Sc3 Zr1 (C2/m) / OFR2 / density of states within about 0.4 eV of the Fermi level: 1.579 states/eV per atom
MgScNi4 (F-43m), neutral Mg vacancy, 24-atom cell / LDA / density of states within about 0.4 eV of the Fermi level: 0.857 states/eV per atom
Pd1 Rh2 Ru1 (P4/mmm), gold at the ruthenium position, 1 in 8 / PBEsol / density of states within about 0.4 eV of the Fermi level: 1.188 states/eV per atom
Hf1 Pt2 S10 Ta2 (P-1), neutral hafnium interstitial, 30-atom cell / r²SCAN+D3(BJ)+SOC / density of states within about 0.4 eV of the Fermi level: 0.257 states/eV per atom